Calculated properties

Calculations on VNbWRu3 intermetallic in P4mm, No. 99 with PBEsol+DMFT yield a Sommerfeld constant of 15.540 mJ/(mol K²).
Calculations on HfZrCo2Ir2Zn2 in P-4m2, No. 115 with r2SCAN meta-GGA yield a hull distance of 104 meV per atom, a cohesive energy of 5.35 eV per atom, an electronic DOS g(EF) of 0.34 per eV per atom, a band-structure Sommerfeld coefficient γ_band of 6.40 mJ/(mol K²), a mass per unit volume of 12.64 g/cc and a formation energy E_f calculated with spin–orbit coupling (SOC) of -0.505 eV per atom.
Calculations on A15 Nb3Pt with PET-OMAD-S (machine-learned potential) yield a minimum optical phonon frequency ω_min at the Γ point (imaginary modes negative) of 94.10 cm-1, a directionally averaged linear coefficient of thermal expansion (CTE) at 300 K of 7.454 ppm/K, an average Grüneisen parameter at 300 K of 1.872, a Cp at 300 K of 97.20 J/(mol K) and a S_298.15 of 148.80 J/(mol K).
Calculations on ScPtPdCd intermetallic in I-4m2, No. 119 with PBEsol+DMFT yield a Sommerfeld constant of 4.756 mJ/(mol K²).
With r²SCAN+rVV10, we obtain for TlAgI2 in I4/mcm a constant-volume heat capacity at 50 K of 75.6 J/(mol K), a constant-volume heat capacity at 100 K of 92.0 J/(mol K), a constant-volume heat capacity at 200 K of 97.6 J/(mol K), a constant-volume heat capacity at 298 K of 98.8 J/(mol K), a constant-volume heat capacity at 600 K of 99.6 J/(mol K) and a constant-volume heat capacity at 1000 K of 99.6 J/(mol K).
Calculations on the titanium cobalt germanide TiCo4Ge3 in I4/mmm, No. 139 (-2.4% (001) biaxial strain) with PBEsol+DMFT yield a Sommerfeld constant of 40.736 mJ/(mol K²).
With r2SCAN meta-GGA, we obtain for Sr2Ir2O7 in Fd-3m a hull distance of 70 meV per atom, a cohesive energy of 5.13 eV per atom, an electronic DOS g(EF) of 0.55 per eV per atom, a band-structure Sommerfeld coefficient γ_band of 14.2 mJ/(mol K²), a mass per unit volume of 7.86 g/cc and a formation energy E_f calculated with spin–orbit coupling (SOC) of -1.735 eV per atom.
With PBEsol+DMFT at 600 K with a fixed double counting, we obtain for Ti4AlGe6Si in Pmm2, No. 25 (double counting: fixed, bands: pbesol, kelvin: 600) a magnetic-ion contribution to the states at the poorer edge of the DMFT gap (0 if there is no gap or a wide band sets it) of 0.00 % and an electronic heat capacity coefficient by DMFT of 8.3 mJ/(mol K²).
With PET-OMAD-S (machine-learned potential), we obtain for Ga5AsSb4 in I-4m2, No. 119 a minimum optical phonon frequency ω_min at the Γ point (imaginary modes negative) of 44.33 cm-1, a directionally averaged linear coefficient of thermal expansion (CTE) at 300 K of 5.504 ppm/K, an average Grüneisen parameter at 300 K of 0.580, a Cp at 300 K of 238.1 J/(mol K) and a S_298.15 of 389.2 J/(mol K).
With PBEsol+DMFT, we obtain for hexagonal titanium diboride (10-11) (TiB2) (6.1 Å thick layer) a Sommerfeld constant of 2.667 mJ/(mol K²).
Calculations on the hafnium gallium arsenide Hf6Ga2As in P-62m, No. 189 with r2SCAN meta-GGA yield a hull distance of 34 meV per atom, a cohesive energy of 5.81 eV per atom, an electronic DOS g(EF) of 0.57 per eV per atom, a band-structure Sommerfeld coefficient γ_band of 12.15 mJ/(mol K²), a mass per unit volume of 12.14 g/cc and a formation energy E_f calculated with spin–orbit coupling (SOC) of -0.617 eV per atom.
With r2SCAN meta-GGA, we obtain for SrSc2Si3O10 in P2_1/m, No. 11 a constant-volume heat capacity at 50 K of 30 J/(mol K), a constant-volume heat capacity at 100 K of 98 J/(mol K), a constant-volume heat capacity at 200 K of 203 J/(mol K), a constant-volume heat capacity at 298 K of 267 J/(mol K), a constant-volume heat capacity at 600 K of 350 J/(mol K) and a constant-volume heat capacity at 1000 K of 379 J/(mol K).
With r2SCAN meta-GGA, we obtain for Sc3NiZn8 intermetallic in R3m, No. 160 a hull distance of 69 meV per atom, a cohesive energy of 2.68 eV per atom, an electronic DOS g(EF) of 0.50 per eV per atom, a band-structure Sommerfeld coefficient γ_band of 14.2 mJ/(mol K²) and a mass per unit volume of 6.37 g/cc.
Calculations on Y2PTe in P6_3/mmc, No. 194 with r²SCAN+rVV10 yield a hull distance of 0.0 meV per atom, a cohesive energy of 5.52 eV per atom, an electronic DOS g(EF) of 0.42 per eV per atom, a band-structure Sommerfeld coefficient γ_band of 4.00 mJ/(mol K²), a mass per unit volume of 5.43 g/cc and a formation energy E_f calculated with spin–orbit coupling (SOC) of -1.833 eV per atom.
Calculations on Sc3MgAg4 in P4/mmm with r2SCAN meta-GGA yield a hull distance of 12 meV per atom, a cohesive energy of 3.41 eV per atom, an electronic DOS g(EF) of 0.66 per eV per atom, a band-structure Sommerfeld coefficient γ_band of 12.40 mJ/(mol K²) and a mass per unit volume of 6.28 g/cc.
Calculations on the niobium carbide Nb7C2 in Pmn2_1, No. 31 with PET-MAD, harmonic, on a structure that the potential relaxed and DFT didn't yield a MLIP ratio of the top to the bottom of the first phonon gap (1 if gapless) of 1.94, a ZPE (MLIP) of 47.2 meV per atom and a vibrational entropy at 298 K by a learned potential of 244.8 J/(mol K).